When Mn4CsCl9 in #88 is calculated with r2SCAN+U+rVV10 and HSE06, the highest polar longitudinal optical phonon frequency is 290 cm⁻¹.

When lutetium scandate (LuScO3) in #62 is calculated with DFT (r2SCAN), the highest polar longitudinal optical phonon frequency is 711 cm⁻¹.

We ran DFT (r2SCAN) on scheelite-type potassium periodate and found that its highest polar longitudinal optical phonon frequency is 884 cm⁻¹.

When Mg6Se5S in #12 is calculated with DFT (r2SCAN), the highest polar longitudinal optical phonon frequency is 333 cm⁻¹.

When Ag2MgZr2F14 in C2/m is calculated with r2SCAN and HSE06, the highest polar longitudinal optical phonon frequency is 677 cm⁻¹.

We ran r2SCAN and r2SCAN+rVV10 on titanium trisulfide (TiS3) in #11 and found that its highest polar longitudinal optical phonon frequency is 569 cm⁻¹.

We ran DFT (r2SCAN) on Y2NCl3 in Pbcn and found that its highest polar longitudinal optical phonon frequency is 609 cm⁻¹.

We ran r2SCAN and HSE06 on CoCaN3 in #12 and found that its highest polar longitudinal optical phonon frequency is 1972 cm⁻¹.

When rubidium metaarsenite (RbAsO2) in #57 is calculated with DFT (r2SCAN), the highest polar longitudinal optical phonon frequency is 856 cm⁻¹.

We ran DFT (r2SCAN) on Mo2ULi2O10 in #2 and found that its highest polar longitudinal optical phonon frequency is 955 cm⁻¹.

When Sc2GeO5 in #15 is calculated with DFT (r2SCAN), the highest polar longitudinal optical phonon frequency is 871 cm⁻¹.

We ran DFT (r2SCAN) on AlIrHfMg in #216 and found that its highest polar longitudinal optical phonon frequency is 343 cm⁻¹.

When holmium oxysulfide (Ho2O2S) in #164 is calculated with DFT (r2SCAN), the highest polar longitudinal optical phonon frequency is 563 cm⁻¹.